{"compound": "Fe (100) [Im3̄m]/Fe₃Si (100) [Fm3̄m] junction, lattice match 3", "method": "r2SCAN+rVV10", "work of separation [J/m²]": 5.77, "shortest distance across [Å]": 2.42, "contact potential [eV]": -0.374}
{"compound": "BaPd₂Si₄", "space_group": "I4/mmm, #139", "method": "r2SCAN", "quadrupole coupling size (Pd) [MHz]": 3.53, "highest NQR line (Pd) [MHz]": 1.06, "field gradient Vzz (Si) [×10²¹ V/m²]": 1.03, "field gradient's asymmetry (Si)": 0.24}
{"compound": "InAsS₃", "space_group": "Cmc2₁, #36", "system": "gadolinium dopant on an indium site (GdIn)", "method": "r2SCAN+rVV10 with HSE06 band edges", "emission width at 300 K (hole capture at charge -2) [eV]": 0.42}
{"compound": "Tl₃Ac₂NpTe₆", "space_group": "C2/m, #12", "method": "r2SCAN+rVV10", "nearest neighbours (Np–Te) [Å]": 3.19, "nearest neighbours (Ac–Te) [Å]": 3.32, "nearest neighbours (Tl–Te) [Å]": 3.45}
{"compound": "Ca₂In₈Ga", "space_group": "P4/mmm, #123", "method": "r2SCAN", "shear modulus [GPa]": 10.2, "Young's modulus [GPa]": 28.2, "Poisson ratio": 0.39, "density [g/cm³]": 6.24, "hydrostatic bulk modulus [GPa]": 42.7, "universal anisotropy index": 0.86}
{"compound": "Ba2SnGeTe5", "space_group": "Cmc21", "method": "r2SCAN+rVV10", "volume [Å³/atom]": 35.6}
{"compound": "S", "space_group": "P2₁/c, #14", "system": "+1% biaxial strain in the (010) plane", "method": "r2SCAN+D3(BJ)", "remark": "doubtful", "mean electron mass [m_e]": 1.60}
{"compound": "Y₂Ga₂Sn", "space_group": "P4/mbm, #127", "method": "r2SCAN", "plasma frequency [eV]": 2.98, "rms Fermi velocity [×10⁵ m/s]": 4.88, "resistivity times mean free path [×10⁻¹⁶ Ω m²]": 30.4, "lowest plasma frequency [eV]": 2.76, "highest plasma frequency [eV]": 3.08, "resistivity times mean free path along best axis [×10⁻¹⁶ Ω m²]": 27.6}
{"compound": "RbNbF₆", "space_group": "R3̄, #148", "method": "r2SCAN", "electron mass (in the ab plane) [m_e]": 25, "electron mass (along c) [m_e]": 27}
{"compound": "Al₂SeS", "space_group": "P3̄m1, #164", "method": "GW (G0W0 from PBE)", "calculated smallest direct gap [eV]": 3.336}
{"compound": "Ta₃InC₂", "space_group": "P6₃/mmc, #194", "method": "r2SCAN", "permittivity at 633 nm (ε1)": 14, "permittivity at 633 nm (ε2)": 26}
{"compound": "MgZn₅Se₂Te₄", "space_group": "P3m1, #156", "method": "HSE06", "lattice constant a [Å]": 4.265, "lattice constant c [Å]": 21.11, "density [g/cm³]": 5.091, "mean distance to the nearest neighbour [Å]": 2.583, "shortest distance from Te to its first shell of neighbours [Å]": 2.633, "longest distance from Te to its first shell of neighbours [Å]": 2.794}
{"compound": "amorphous tantalum germanium oxide (Ta₀.₅₂Ge₀.₄₈O₂.₂₆)", "method": "r2SCAN", "remark": "a learned potential made the glass", "static dielectric constant": 12.1}
{"compound": "Sc4Ni2PtZn", "space_group": "R-3m", "method": "r2SCAN", "elastic constant (C11) [GPa]": 177, "elastic constant (C12) [GPa]": 85.0, "elastic constant (C13) [GPa]": 76.4, "elastic constant (C33) [GPa]": 182, "elastic constant (C44) [GPa]": 40.0, "elastic constant (C14) [GPa]": -10.3}
{"compound": "Sr2Sb2O2S3", "space_group": "C2/m", "method": "HSE06 + spin-orbit coupling", "undoped conductivity over relaxation time (best conducting, 900 K) [×10¹⁸ per Ω m s]": 0.00073, "undoped conductivity over relaxation time (second, 900 K) [×10¹⁸ per Ω m s]": 0.00047, "undoped conductivity over relaxation time (third, 900 K) [×10¹⁸ per Ω m s]": 4.8e-05}
{"compound": "BaLa₂Se₃", "space_group": "P3̄m1, #164", "system": "+1.2% shear strain between [11-20] and [0001]", "method": "HSE06", "calculated band gap [eV]": 0.00}
{"compound": "MnCr3O8", "space_group": "Cmc21", "method": "HSE06", "calculated least direct gap [eV]": 2.16}
{"compound": "Cs₂VOF₄·H₂O", "space_group": "C2/c, #15", "method": "r2SCAN+U", "nearest neighbours (O–H) [Å]": 0.98, "nearest neighbours (V–O) [Å]": 1.62, "nearest neighbours (H–F) [Å]": 1.71, "nearest neighbours (V–F) [Å]": 1.92, "nearest neighbours (Cs–F) [Å]": 2.94}
{"compound": "IrRhAl₂", "space_group": "Fm3̄m, #225", "method": "MACE-MPA-0 (machine-learned potential)", "volume [Å³/atom]": 13.6}
{"compound": "BaAu₂InGe", "space_group": "P4/nmm, #129", "method": "r2SCAN", "states at the Fermi level per eV per atom of its element (Ba 5d)": 0.53, "states at the Fermi level per eV per atom of its element (Au 5d)": 0.11, "states at the Fermi level per eV per atom of its element (In 5s)": 0.043, "states at the Fermi level per eV per atom of its element (In 5p)": 0.52, "states at the Fermi level per eV per atom of its element (Ge 4s)": 0.041, "states at the Fermi level per eV per atom of its element (Ge 4p)": 0.61}
{"compound": "Sr₂ZnAsP", "space_group": "Cmc2₁, #36", "system": "at 300 K", "method": "r2SCAN+rVV10", "lattice thermal conductivity [W/(m K)]": 1.7, "isotopically pure lattice thermal conductivity [W/(m K)]": 1.7, "lattice thermal conductivity in 100 nm grains [W/(m K)]": 1.3, "lattice thermal diffusivity [mm²/s]": 1.1, "isochoric heat capacity [MJ/(m³ K)]": 1.52, "heat capacity weighted anharmonic linewidth percent of frequency": 2.8}
{"compound": "La₂Zn₅Ga₃", "space_group": "Ibam, #72", "method": "r2SCAN", "colour CIELAB (L*)": 79, "colour CIELAB (a*)": 0.00, "colour CIELAB (b*)": 1, "colour CIELAB (C*)": 1}
{"compound": "RuSi₄P₄", "space_group": "P1, #1", "system": "vacancy on the phosphorus sublattice (VP), site 1a at 0.16 0.02 0.32, in the growth that favours it most", "method": "r2SCAN with HSE06 band edges", "formation energy with Fermi level in mid gap [eV]": 2.76}
{"compound": "CaBiCuS₃", "space_group": "P2₁/m, #11", "method": "r2SCAN", "rms displacement along one axis at 298 K (Ca) [Å]": 0.115, "rms displacement along one axis at 298 K (Bi) [Å]": 0.107, "rms displacement along one axis at 298 K (Cu) [Å]": 0.139, "rms displacement along one axis at 298 K (S) [Å]": 0.104}